| formula | space group | theory | result |
|---|---|---|---|
| PrPt₂(100) with an IrGe(001) overlayer | - | r2SCAN+rVV10 | work of separation 3.12 J/m²; shortest distance across 2.43 Å; contact potential 1.88 eV |
| tetragonal AuGe₃Pd₄Sr₂ | P4̄m2, no. 115 | r2SCAN meta-GGA | interband ε2 (3 eV) 6.5; interband ε2 (5 eV) 5.5 |